First-principles data

GaAl₅P₆ in Pmm2 by DFT-r2SCAN -> softest optical mode frequency at q = 0 (negative if unstable) 92.76 cm-1, direction-averaged CLTE at 300 K 3.381 ×10⁻⁶ K⁻¹, Grüneisen parameter at 300 K 0.549, constant-pressure heat capacity at 300 K 248.0 J/(mol K), entropy at 298.15 K 256.6 J/(mol K)
Ba₂OTe in P4/nmm by DFT-PBEsol -> softest optical mode frequency at q = 0 (negative if unstable) 33.55 cm-1, direction-averaged CLTE at 300 K 15.02 ×10⁻⁶ K⁻¹, α⊥c(300 K) 16.71 ×10⁻⁶ K⁻¹, linear expansion coefficient α∥c at 300 K 11.64 ×10⁻⁶ K⁻¹, Grüneisen parameter at 300 K 1.375, constant-pressure heat capacity at 300 K 96.84 J/(mol K)
α-boron (B) in R3̄m by DFT-PBEsol -> softest optical mode frequency at q = 0 (negative if unstable) 489.1 cm-1, direction-averaged CLTE at 300 K 3.408 ×10⁻⁶ K⁻¹, α⊥c(300 K) 3.642 ×10⁻⁶ K⁻¹, linear expansion coefficient α∥c at 300 K 2.939 ×10⁻⁶ K⁻¹, Grüneisen parameter at 300 K 0.881, constant-pressure heat capacity at 300 K 10.95 J/(mol K); vs observed: B (phase not stated): linear thermal expansion coefficient = 5 10⁻⁶/K (273 to 373 K), heat capacity = 2.65 cal/(mol K) (298.16 K, crystalline boron); B (β, rhombohedral, R-3m): Grüneisen parameter = 1 (high-temperature value, thermal expansion)
half-Heusler lanthanum platinum bismuthide (LaPtBi) in F4̄3m by DFT-r2SCAN -> softest optical mode frequency at q = 0 (negative if unstable) 80.25 cm-1, direction-averaged CLTE at 300 K 12.63 ×10⁻⁶ K⁻¹, Grüneisen parameter at 300 K 2.205, constant-pressure heat capacity at 300 K 75.33 J/(mol K), entropy at 298.15 K 142.83 J/(mol K)